Calculated properties

[RPBE] pyrite-type cobalt phosphosulphide (100): RPBE ΔE_ads(*H) = -0.38 eV